Task: estimate the r2SCAN result for Rb3AsO3S (space group P21/m).
Answer: cell volume V (16 atoms) 366.6 Å³

Q: What does r2SCAN give for Zn6Ga10Ge9N26 (space group P3)?
A: The volume of the unit cell is 587.5 Å³ and the number of formula units Z is 1.

Q: What does LDA give for GaLi2 (space group Cmcm)?
A: The volume of the unit cell (12 atoms) is 169.5 Å³.

Q: What does HSE06 give for Ta2HfC2 (space group Immm)?
A: The conventional cell volume is 136.6 Å³ and the number of formula units Z is 2.

Task: estimate the PBE result for orthorhombic BiF3.
Answer: volume of the unit cell 237.2 Å³, number of formula units Z 4 and volume per atom 14.83 Å³

Task: estimate the LDA result for GeSc2TeS3 (space group Imm2).
Answer: unit cell volume (Z = 2) 297.1 Å³

Q: What does r2SCAN give for CrFeCs6S6 (space group Cm)?
A: The cell volume V is 981.1 Å³ and the number of atoms in the cell is 28.

Q: What does LDA give for Ag5Sc (space group F-43m)?
A: The cell volume (24 atoms) is 418.4 Å³ and the volume per atom is 17.43 Å³.